Calculated properties

## HfInAgS3 (space group Cmcm), (010) surface, 15.0 Å slab
r2SCAN meta-GGA results
surface electron affinity: 4.49 eV

## ZnSr2N2 (space group I4/mmm), (001) surface, terminated by Sr over N, from the bulk band edges
r2SCAN meta-GGA results
remark: The ionisation energy lies outside the usual range, so it may be wrong
surface electron affinity: 0.52 eV

## YLuO3 (space group C2), (110) surface, terminated by O over YO, O and Y2O, from the bulk band edges
HSE06 hybrid DFT results
surface electron affinity: 0.38 eV

## RbTlI2 (space group R-3m), (10-10) surface, 7.2 Å film
optB88-vdW results
surface electron affinity: 2.25 eV

## ordered PdTe0.5SeS0.5 (space group P2_1), (100) surface, 6.1 Å slab
DFT (PBEsol) results
surface electron affinity: 4.28 eV

## NiCsI3 (space group P6_3/mmc), (10-11) surface, terminated by Cs (out of CsI) over 2 I, Ni, 2 I, CsI and Ni, from the bulk band edges
r²SCAN+U+rVV10 results
surface electron affinity: 3.01 eV

## C30H26Cu3N4O10 (space group P-1), (01-1) surface, terminated by H (out of CH) over H (out of CH2), a half layer of H, C, C (out of CH) and 2 H, from the bulk band edges
HSE06 hybrid DFT results
surface electron affinity: 3.18 eV

## gallium tantalate (GaTaO4) (space group I4_1md), (100) surface, 9.8 Å slab
r2SCAN meta-GGA results
surface electron affinity: 5.32 eV

## aluminate sodalite Al6Cd4O12Te, (100) surface, terminated by a half layer of Al over 2 Cd, from the bulk band edges
r2SCAN meta-GGA results
surface electron affinity: 4.65 eV

## tolovkite (IrSbS) (space group P213), (111) surface, ending in 3 Sb over S, from the bulk band edges
r2SCAN meta-GGA results
surface electron affinity: 3.67 eV

## CsCNSe (space group Pnma), (010) surface, 9.5 Å slab
HSE12 results
surface electron affinity: 0.93 eV

## RuSi2 (space group Cmce), (001) surface, terminated by Ru over 2 Si, from the bulk band edges
r2SCAN meta-GGA results
surface electron affinity: 3.84 eV